First-principles data

When Li2PbGeSe4 (Cm) is calculated with r²SCAN, the mean Bader effective charge QB of Li is 0.89 e, the mean Bader effective charge QB of Pb is 1.02 e, the mean Bader effective charge QB of Ge is 1.05 e and the mean Bader effective charge QB of Se is -0.96 e.

We ran r2SCAN+U+rVV10 on Cu(C₂SO₄F₃)₂·4H₂O (P1̄) and found that its mean Bader effective charge QB of Cu is 1.32 e, its mean Bader effective charge QB of H is 0.64 e, its mean Bader effective charge QB of C is 1.54 e, its mean Bader effective charge QB of S is 3.29 e, its mean Bader effective charge QB of O is -1.26 e and its mean Bader effective charge QB of F is -0.67 e.